Calculated properties

* ZnTeSe4 (P2/c, monoclinic): PBEsol mean distance from the Te site to its 6 nearest neighbours 2.944 Å